Computed values

Crystal, Space group, Case, Theory, Remark, Result
Cs2NaFeH6, "P-3m1, trigonal", -, r2SCAN, -, absolute value of the nuclear quadrupole coupling constant of sodium 8.89 MHz; highest NQR transition frequency for Na 4.44 MHz; principal EFG component V_zz at the Fe site -12.2 ×10²¹ V/m²; (V_xx − V_yy)/V_zz at the Fe site 0.32; principal EFG component V_zz at the H site 0.82 ×10²¹ V/m²; (V_xx − V_yy)/V_zz at the H site 0.21
TaSiAs, "P4/nmm, tetragonal", conduction-band electrons, r²SCAN + SOC, "The undoped crystal's own electrons and holes change the coefficient by 10 μV/K or more up to 10²¹ per cm³ at 300 K, up to 10²¹ at 600 K and up to 10²¹ at 900 K, and the second set's often at heavier doping and lower temperature too. Those values, of which some even have their sign reversed, hang on the overlap, and on giving electrons and holes the same relaxation time. r2SCAN can close a real gap. HSE06 gives these bands no gap", S at carrier concentration 1e+18 cm⁻³ and T = 300 K 4 uV/K; S at carrier concentration 1e+19 cm⁻³ and T = 300 K 4 uV/K; S at carrier concentration 1e+20 cm⁻³ and T = 300 K 2 uV/K; S at carrier concentration 1e+21 cm⁻³ and T = 300 K -22 uV/K